Simulation summary

[r2SCAN+rVV10] orthorhombic C₅H₄N₄S (#72): hole effective mass along the c axis = 11 mₑ, effective hole mass parallel to a = 13 mₑ, b-axis hole effective mass = 34 mₑ
[r2SCAN+rVV10] tetragonal FrDyTe₄ (francium dysprosium telluride) (#125): effective mass of holes in the a–b plane = 0.26 mₑ
[r2SCAN] HgGeWO6 (P312): effective mass of holes in the a–b plane = 1.3 mₑ, hole effective mass along the c axis = 0.71 mₑ
[r2SCAN+U] trigonal CaCr(PO₄)₂ (#147): effective mass of holes in the a–b plane = 3.4 mₑ, hole effective mass along the c axis = 7.8 mₑ
[r2SCAN+rVV10] C14H18N4O12Zn (P-1): effective hole mass 11° away from the [11̄0] direction = 3.3 mₑ, effective hole mass 3° away from the [110] direction = 25 mₑ
[r2SCAN+rVV10] orthorhombic CsBeCrSe₃ (cesium beryllium chromium selenide) (#63): effective hole mass parallel to a = 0.31 mₑ, hole effective mass along the c axis = 1.7 mₑ, b-axis hole effective mass = 11 mₑ
[r2SCAN+rVV10] orthorhombic RbZnAuS₂ (rubidium zinc gold sulfide) (#67): effective hole mass parallel to a = 0.17 mₑ, hole effective mass along the c axis = 2.6 mₑ, b-axis hole effective mass = 4.3 mₑ
[r2SCAN+rVV10] orthorhombic CsScCl₄ (cesium scandium chloride) (#60): effective hole mass parallel to a = 3.3 mₑ, hole effective mass along the c axis = 5.6 mₑ, b-axis hole effective mass = 34 mₑ